Calculated properties

formula  symmetry  method  magnetic moment [μB per formula unit]
Mn2TiSe4  No. 8  r²SCAN  0.01
Co2HfO4  No. 76  r²SCAN  0.00
CrNbF6  P4/mmm  GGA-PBEsol  1.78
CoNi2Pd  No. 123  WC  3.27